Calculated properties

We ran r2SCAN+rVV10 on Cu2CdGeTe3S (Cm) and found that its E(VB) − E(VB−1) is 0.07 eV.
When C4H12Cl4S2Zr (Cc) is calculated with r2SCAN+rVV10, the E(VB) − E(VB−1) is 0.00 eV.
We ran r2SCAN on palladium vanadium oxide (PdV2O6) (C2/c) and found that its E(VB) − E(VB−1) is 0.53 eV.
We ran r2SCAN on MgZnNI (Pnma) and found that its E(VB) − E(VB−1) is 0.00 eV.
When barium lead zirconium oxide (Ba2PbZrO6) (Fm-3m) is calculated with r2SCAN, the E(VB) − E(VB−1) is 0.00 eV.
When thallium thulium sulfide (TlTmS2) (R-3m) is calculated with r2SCAN+rVV10, the E(VB) − E(VB−1) is 1.01 eV.
We ran r2SCAN on chalcopyrite magnesium germanium phosphide and found that its E(VB) − E(VB−1) is 0.15 eV.
When Pm5Sm3N8 (R-3m) is calculated with r2SCAN, the E(VB) − E(VB−1) is 0.00 eV.
We ran r2SCAN+rVV10 on Rb5H3Cl2 (C2/m) and found that its E(VB) − E(VB−1) is 0.17 eV.
When NaLiNb2Te4 (P-3m1) is calculated with r2SCAN, the E(VB) − E(VB−1) is 0.42 eV.
We ran r2SCAN on beta-zirconium oxyphosphate and found that its E(VB) − E(VB−1) is 0.00 eV.
When Cs2LaPrS4 (P2/m) is calculated with r2SCAN+rVV10, the E(VB) − E(VB−1) is 0.00 eV.
When radium strontium tin oxide (Ra3SrSn2O6) (P-3m1) is calculated with r2SCAN, the E(VB) − E(VB−1) is 0.73 eV.
When C10H10N2S6Zn (C2/c) is calculated with r2SCAN+rVV10, the E(VB) − E(VB−1) is 0.00 eV.
We ran r2SCAN on Sr3H5Br (Cmcm) and found that its E(VB) − E(VB−1) is 0.61 eV.
When K2SnAs2O6 (P-3m1) is calculated with r2SCAN, the E(VB) − E(VB−1) is 0.00 eV.
When delafossite-type CuNbN2 is calculated with r2SCAN, the E(VB) − E(VB−1) is 0.00 eV.
When Ba2Te3O8 (C2/c) is calculated with r2SCAN+rVV10, the E(VB) − E(VB−1) is 0.00 eV.
When PoF4 (polonium tetrafluoride) (I41/amd) is calculated with r2SCAN, the E(VB) − E(VB−1) is 0.47 eV.
We ran r2SCAN+rVV10 on C7H10I2N2OSe (P-1) and found that its E(VB) − E(VB−1) is 0.11 eV.
When barium copper zirconium selenide (BaCu2ZrSe4) (I222) is calculated with r2SCAN+rVV10, the E(VB) − E(VB−1) is 1.12 eV.
When cesium zinc phosphide (Cs4ZnP2) (R-3m) is calculated with r2SCAN+rVV10, the E(VB) − E(VB−1) is 0.21 eV.
When gallium aluminum sulfide (GaAlS3) (Pnma) is calculated with r2SCAN, the E(VB) − E(VB−1) is 0.02 eV.
When LiAgS (Cmme) is calculated with r2SCAN, the E(VB) − E(VB−1) is 0.50 eV.